Computed values

According to r²SCAN+rVV10, Sc7In3S12 (P2_1/m, No. 11) has a unit cell volume of 975.5 Å³, a number of atoms in the cell of 44 and a volume per atom of 22.17 Å³.
At the HSE06+D3 level, Zn2SeIBr (C222) shows a unit cell volume (Z = 4) of 558.4 Å³.
According to rev-vdW-DF2, MoSeS (P-3m1, No. 164) has a unit cell volume (Z = 4) of 229.5 Å³.
At the r²SCANh level, Hf3Hg2N2 (R-3m, No. 166) shows a unit cell volume (hexagonal axes, Z = 3) of 329.7 Å³.
At the PET-OMat-S (machine-learned potential) level, MgNiO2 (P4/mmm, No. 123) shows a unit cell volume (4 atoms) of 38.10 Å³ and a volume per atom of 9.526 Å³.
According to r²SCAN, Hf2MoTiO8 (C222, No. 21) has a unit cell volume (24 atoms) of 311.1 Å³ and a volume per atom of 12.96 Å³.
According to PBEsol, Mg2Zn2S3Se (R3m, No. 160) has a unit cell volume (hexagonal axes) of 518.5 Å³ and a number of formula units Z of 3.
At the r²SCAN level, CrMn2C (Cmcm, No. 63) shows a unit cell volume of 145.0 Å³ and a number of atoms in the cell of 16.
At the MACE-MPA-0 (machine-learned potential) level, CsIrF6 (R-3m, No. 166) shows a unit cell volume (hexagonal axes) of 501.4 Å³, a number of atoms in the cell of 24 and a volume per atom of 20.89 Å³.
According to PBEsol, AlB2N3 (P3m1, No. 156) has a unit cell volume of 44.24 Å³ and a number of atoms in the cell of 6.
At the r²SCAN+rVV10 level, TiGeMoS4 (P1, No. 1) shows a unit cell volume of 1206 Å³, a number of formula units Z of 9 and a volume per atom of 19.15 Å³.
At the MACE-MPA-0 (machine-learned potential) level, Sr2SnS3 (C2/c, No. 15) shows a unit cell volume of 656.6 Å³ and a number of atoms in the cell of 24.